DFT results

vdW-DF-C09 gives C5H5Br2N (Pca21) (remark: doubtful: it relaxed to a cell whose proportions differ from the given one's by over 8%) a unit cell volume of 654.5 Å³ and a number of atoms in the cell of 52.